GW (G₀W₀@r²SCAN) run on tetragonal zinc phosphide, start: r²SCAN finished: computed energy band gap = 1.2 eV [experiment: band gap 1.5 eV]
r2SCAN meta-GGA run on CaRhPd [#74] finished: computed energy band gap = 0.0 eV
HSE06 hybrid DFT run on SrPdF6 [#148] finished: computed energy band gap = 4.3 eV
r2SCAN meta-GGA run on Rb3Cu5O4 [#14] finished: computed energy band gap = 1.8 eV
HSE06 hybrid DFT run on Tl3BiS3 [#11] finished: computed energy band gap = 1.1 eV
HSE06 hybrid DFT run on PrSc(BO3)2 [#148] (remark: 4f levels left out) finished: computed energy band gap = 6.4 eV
DFT-LDA run on BaWAs3 [#12], at 3 GPa finished: computed energy band gap = 0.0 eV
PBE0 run on Mg3ZnO4 [#215] finished: computed energy band gap = 5.2 eV
HSE06 hybrid DFT run on MnTi2SbO8 [Cmmm] finished: computed energy band gap = 2.6 eV
HSE06 hybrid DFT run on PbNiPdO4 [#74] finished: computed energy band gap = 0.9 eV
r2SCAN meta-GGA run on CoSnAs [P21/c] finished: computed energy band gap = 0.0 eV
HSE06 hybrid DFT run on Si7Se12S2 [#5] finished: computed energy band gap = 3.6 eV